Computed values

According to r²SCAN+U, CaAgMnCl₆ (P3̄1c, #163) has an energy above the convex hull of 33 meV per atom, a density of states at the Fermi level of 0.23 per eV per atom, a band-structure Sommerfeld coefficient γ_band of 4.77 mJ/(mol K²) and a ρ of 3.19 g/cc.
According to r²SCAN, harmonic, ordered Mg₂Ge₀.₀₆₂₅Si₀.₉₃₇₅ (Im3̄m, #229) (element: Ge) has a ratio of the frequencies just above and just below the lowest phonon gap in r2SCAN (1 for a gapless spectrum) of 1, a phonon zero-point energy computed with the r2SCAN functional of 42.5 meV per atom, a lattice vibrational entropy (r2SCAN, T = 298 K) of 75.6 J/(mol K), a Ge phonon band center from r2SCAN of 152 cm-1, a mean force constant of Ge (r2SCAN) of 112 N/m and a 1D u_rms(Ge) at 0 K (r2SCAN) of 0.0419 Å.
At the PBEsol+DMFT level, RuIr4 (R-3m) shows a Sommerfeld coefficient γ of 11.355 mJ/(mol K²).
According to DFT-r2SCAN, HfCoP (Pnma, #62) has a phonon entropy Sph(50 K) of 4.5 J/(mol K), a phonon entropy Sph(100 K) of 20.4 J/(mol K), a phonon entropy Sph(200 K) of 53.4 J/(mol K), a phonon entropy Sph(298 K) of 78.3 J/(mol K), a phonon entropy Sph(600 K) of 127.5 J/(mol K) and a phonon entropy Sph(1000 K) of 165.0 J/(mol K).
According to DFT-r2SCAN, Zr₃NbAl₁₂ (P4mm, #99) has an energy above the convex hull of 26 meV per atom, a crystal binding energy relative to isolated atoms of 4.65 eV/atom, a density of states at the Fermi level of 0.26 per eV per atom, a band-structure Sommerfeld coefficient γ_band of 9.8 mJ/(mol K²) and a ρ of 4.25 g/cc.
According to DFT-r2SCAN, TiPd₄Au₅ (P1̄, #2) has an energy above the convex hull of 36 meV per atom, a crystal binding energy relative to isolated atoms of 4.10 eV/atom, a density of states at the Fermi level of 0.50 per eV per atom, a band-structure Sommerfeld coefficient γ_band of 11.7 mJ/(mol K²), a ρ of 14.97 g/cc and a SOC-corrected formation energy of -0.294 eV/atom.
At the DFT-r2SCAN level, Ba₄GaTaO₈ (Cmmm, #65) shows a CV,m at 50 K of 70 J/(mol K), a CV,m at 100 K of 157 J/(mol K), a CV,m at 200 K of 252 J/(mol K), a CV,m at 298 K of 294 J/(mol K), a CV,m at 600 K of 333 J/(mol K) and a CV,m at 1000 K of 343 J/(mol K).
According to DFT-r2SCAN, Ba₃AlSn₂O₉ (P3̄m1, #164) has an energy above the convex hull of 85 meV per atom, a crystal binding energy relative to isolated atoms of 5.33 eV/atom, a density of states at the Fermi level of 0.40 per eV per atom, a band-structure Sommerfeld coefficient γ_band of 14.1 mJ/(mol K²), a ρ of 6.77 g/cc and a SOC-corrected formation energy of -2.539 eV/atom.
At the PBEsol+DMFT level, a (100)-oriented ScRuPtSn surface (I4̄m2, #119) (4.3 Å thick layer) shows a Sommerfeld coefficient γ of 3.428 mJ/(mol K²).
According to PBEsol+DMFT, ordered Zr₀.₅Ti₂.₅O₄ (Cmmm, #65) has a Sommerfeld coefficient γ of 6.678 mJ/(mol K²).
At the r²SCAN+rVV10 level, Ba₂MnAu₃Sb₄ (P4̄m2, #115) shows an energy above the convex hull of 34 meV per atom, a crystal binding energy relative to isolated atoms of 3.73 eV/atom, a density of states at the Fermi level of 0.14 per eV per atom, a band-structure Sommerfeld coefficient γ_band of 3.2 mJ/(mol K²), a ρ of 8.87 g/cc and a SOC-corrected formation energy of -0.674 eV/atom.
At the PBEsol+DMFT level, Ca₂NiC₂ (P3̄m1, #164) shows a Sommerfeld coefficient γ of 7.310 mJ/(mol K²).
According to DFT-r2SCAN, ThTa2O7 (C2/m) has a CV,m at 50 K of 34 J/(mol K), a CV,m at 100 K of 82 J/(mol K), a CV,m at 200 K of 151 J/(mol K), a CV,m at 298 K of 189 J/(mol K), a CV,m at 600 K of 230 J/(mol K) and a CV,m at 1000 K of 242 J/(mol K).
At the PBEsol+DMFT level, a (101)-oriented TiBi₂ surface (I4/mcm, #140) (6.7 Å thick layer) shows a Sommerfeld coefficient γ of 8.607 mJ/(mol K²).
According to DFT-r2SCAN, Ba₂Pd₆SnB (R3̄m, #166) has an energy above the convex hull of 38 meV per atom, a crystal binding energy relative to isolated atoms of 4.39 eV/atom, a density of states at the Fermi level of 0.56 per eV per atom, a band-structure Sommerfeld coefficient γ_band of 13.2 mJ/(mol K²), a ρ of 8.42 g/cc and a SOC-corrected formation energy of -0.576 eV/atom.
According to r²SCAN, harmonic, at constant volume, Ca₃TbAlTi₃O₁₂ (Pc, #7) has a harmonic vibrational heat capacity at 298 K calculated with r2SCAN of 380 J/(mol K).
At the PBEsol+DMFT level, niobium disulfide (NbS2) (R3̄m, #166) shows a Sommerfeld coefficient γ of 5.145 mJ/(mol K²). Measurements on NbS2 (phase not stated) find a Sommerfeld coefficient of 10.71 mJ/(mol K²).
At the DFT-r2SCAN level, Y2Zn2In (Cmmm) shows an energy above the convex hull of 17 meV per atom, a crystal binding energy relative to isolated atoms of 3.23 eV/atom, a density of states at the Fermi level of 0.71 per eV per atom, a band-structure Sommerfeld coefficient γ_band of 8.30 mJ/(mol K²) and a ρ of 6.24 g/cc.
According to PBEsol+DMFT at 600 K with a fixed double counting, chromium germanium carbide MAX phase (Cr2GeC) (double counting: fixed, bands: pbesol, kelvin: 600) has a percentage of magnetic-ion-derived states at the poorer edge of the DMFT gap Eg, reported as 0 if Eg is zero or set by a wide band of 0.00 % and an electronic heat capacity coefficient by DMFT of 17.6 mJ/(mol K²). When Cr2GeC (Cr2AlC type, P63/mmc) is measured, the Sommerfeld coefficient is 25 mJ/(mol K²) (specific heat).
According to DFT-r2SCAN, ScZr₄Zn₅ (P4/mmm, #123) has an energy above the convex hull of 5 meV per atom, a crystal binding energy relative to isolated atoms of 3.75 eV/atom, a density of states at the Fermi level of 0.53 per eV per atom, a band-structure Sommerfeld coefficient γ_band of 12.5 mJ/(mol K²) and a ρ of 6.67 g/cc.
At the DFT-r2SCAN level, La₂MgAu₃Zn₄ (P4̄m2, #115) shows an energy above the convex hull of 45 meV per atom, a crystal binding energy relative to isolated atoms of 3.13 eV/atom, a density of states at the Fermi level of 0.59 per eV per atom, a band-structure Sommerfeld coefficient γ_band of 13.9 mJ/(mol K²), a ρ of 9.17 g/cc and a SOC-corrected formation energy of -0.577 eV/atom.
At the DFT-r2SCAN level, Mg₆RuGa₂ (P6̄2m, #189) shows an energy above the convex hull of 61 meV per atom, a crystal binding energy relative to isolated atoms of 2.58 eV/atom, a density of states at the Fermi level of 0.28 per eV per atom, a band-structure Sommerfeld coefficient γ_band of 5.94 mJ/(mol K²) and a ρ of 3.83 g/cc.
At the PET-OMAD-S (machine-learned potential) level, ordered MgSe₀.₂₅Te₀.₇₅ (Cmmm, #65) shows a lowest zone-centre optic mode frequency (negative when imaginary) of 30.24 cm-1, a mean linear thermal expansivity at 300 K of 20.37 ppm/K, a mean Gruneisen parameter ⟨γ⟩ (300 K) of 1.942, a Cp at 300 K of 49.62 J/(mol K) and an entropy at 298.15 K of 77.80 J/(mol K).
According to DFT-r2SCAN, ScCoZn₁₁ (C2/m, #12) has an energy above the convex hull of 20 meV per atom, a crystal binding energy relative to isolated atoms of 2.07 eV/atom, a density of states at the Fermi level of 0.37 per eV per atom, a band-structure Sommerfeld coefficient γ_band of 11.4 mJ/(mol K²) and a ρ of 7.33 g/cc.
According to DFT-r2SCAN, Y₅Ir₂Ge (I4/mcm, #140) has an energy above the convex hull of 56 meV per atom, a crystal binding energy relative to isolated atoms of 5.65 eV/atom, a density of states at the Fermi level of 0.90 per eV per atom, a band-structure Sommerfeld coefficient γ_band of 16.96 mJ/(mol K²), a ρ of 7.74 g/cc and a SOC-corrected formation energy of -0.802 eV/atom.
At the a learned potential, quasi-harmonic to first order, at constant pressure, without any electrons' part, on a structure that the potential relaxed and DFT didn't level, hafnium germanate (HfGeO4) (I4₁/a, #88) shows a constant-pressure heat capacity at 300 K from a machine-learning potential of 106.2 J/(mol K).
At the DFT-r2SCAN level, Ba₅Au₂O₈ (I4/mmm, #139) shows a phonon entropy Sph(50 K) of 58 J/(mol K), a phonon entropy Sph(100 K) of 158 J/(mol K), a phonon entropy Sph(200 K) of 321 J/(mol K), a phonon entropy Sph(298 K) of 442 J/(mol K), a phonon entropy Sph(600 K) of 684 J/(mol K) and a phonon entropy Sph(1000 K) of 872 J/(mol K).
At the DFT-r2SCAN level, SmNiGa₂ (Cmmm, #65) shows an energy above the convex hull of 0.0 meV per atom, a density of states at the Fermi level of 0.51 per eV per atom, a band-structure Sommerfeld coefficient γ_band of 4.80 mJ/(mol K²) and a ρ of 7.87 g/cc.
According to DFT-r2SCAN, La₂AuO₂ (I4/mmm, #139) has an energy above the convex hull of 0.0 meV per atom, a crystal binding energy relative to isolated atoms of 6.15 eV/atom, a density of states at the Fermi level of 0.28 per eV per atom, a band-structure Sommerfeld coefficient γ_band of 3.35 mJ/(mol K²), a ρ of 7.93 g/cc and a SOC-corrected formation energy of -2.755 eV/atom.
According to DFT-r2SCAN, Ca2SiO4 (P21/c) has a CV,m at 50 K of 14.0 J/(mol K), a CV,m at 100 K of 51.1 J/(mol K), a CV,m at 200 K of 100.1 J/(mol K), a CV,m at 298 K of 126.0 J/(mol K), a CV,m at 600 K of 157.5 J/(mol K) and a CV,m at 1000 K of 168.0 J/(mol K). As measured, Ca2SiO4 (P21/c) has a heat capacity of 128.8 J/(mol K) (β (larnite), 298 K).
According to PBEsol+DMFT, Hf₃CoO (Cmcm, #63) has a Sommerfeld coefficient γ of 5.925 mJ/(mol K²).
At the PBEsol+DMFT level, NbCo₆Ti₅ (Cmmm, #65) shows a Sommerfeld coefficient γ of 77.21 mJ/(mol K²).